Calculated properties

Ca3AlBi3 (Cmce) by r2SCAN+rVV10 -> EFG tensor eigenvalue Vzz for Al -0.68 ×10²¹ V/m², (Vxx − Vyy)/Vzz at the Al site 0.17, Al NQCC (absolute value) 2.41 MHz, Al NQR frequency ν_NQR (highest line) 0.719 MHz
KZnP (P63/mmc, hexagonal), at 300 kelvin by DFT (r2SCAN) -> cubic anharmonic force as a percentage of the harmonic force at classical thermal displacements 20, four-phonon scattering as a percentage of all scattering of heat-carrying phonons 22, Wigner coherence term as a percentage of total κL 1